Simulation summary

MnRhPtCu (F-43m) | r2SCAN | largest sphere-integrated spin magnetisation 3.82 Bohr magnetons